First-principles data

Q: What does HSE06 hybrid DFT give for inverse spinel Mg2SnO4 (space group Imma)?
A: The calculated least direct gap is 4.48 eV.

Q: What does r2SCAN+rVV10 give for NH4CuPO4·H2O (space group P21/c, no. 14)?
A: The calculated least direct gap is 1.89 eV.

Task: estimate the HSE06 hybrid DFT result for C3H8MnN2O6 (space group Pna21, no. 33).
Answer: calculated least direct gap 5.04 eV

Q: What does HSE06 hybrid DFT give for NaCrSnSe4 (sodium chromium tin selenide) (space group Pm, no. 6)?
A: The calculated least direct gap is 1.42 eV and the calculated band gap with spin-orbit coupling is 0.98 eV.

Q: What does HSE06 hybrid DFT give for O1 Sb1 Se1 (space group C2, no. 5)?
A: The calculated least direct gap is 2.03 eV, the calculated band gap with spin-orbit coupling is 1.42 eV and the calculated least direct gap with spin-orbit coupling is 1.91 eV.

Q: What does GW (G0W0 from r2SCAN) give for Bi2MgO4 (bismuth magnesium oxide) (space group C2/m, no. 12)?
A: The calculated least direct gap is 4.09 eV, the quasiparticle weight at valence top is 0.77, the quasiparticle weight at conduction bottom is 0.83, the calculated band gap with spin-orbit coupling is 3.51 eV and the calculated least direct gap with spin-orbit coupling is 4.01 eV.

Q: What does r2SCAN meta-GGA give for Ge5Si3O16 (space group C2)?
A: The calculated least direct gap is 4.77 eV.

Task: estimate the HSE06 hybrid DFT result for Ag1 Ca1 Hg2 O6 Sr1 Y1 (space group P21/m, no. 11).
Answer: calculated least direct gap 3.06 eV

Task: estimate the GW (G0W0 from r2SCAN) result for Y6MoO12 (yttrium molybdenum oxide) (space group R-3, no. 148).
Answer: calculated least direct gap 4.36 eV, quasiparticle weight at valence top 0.77, quasiparticle weight at conduction bottom 0.76, calculated band gap with spin-orbit coupling 4.29 eV and calculated least direct gap with spin-orbit coupling 4.34 eV

Task: estimate the r2SCAN+rVV10 result for Ac1 Ge1 I1 Zn1 (space group R-3m, no. 166).
Answer: calculated least direct gap 0.61 eV and calculated band gap with spin-orbit coupling 0.55 eV

Q: What does HSE06 hybrid DFT give for KInHf2N4 (potassium indium hafnium nitride) (space group R-3m, no. 166)?
A: The calculated least direct gap is 3.85 eV, the density is 8.67 g/cm³ and the energy above competing phases is 101 meV/atom.

Task: estimate the HSE06 hybrid DFT result for AlMoO3 (aluminum molybdenum oxide) (space group P21/m, no. 11).
Answer: calculated least direct gap 3.09 eV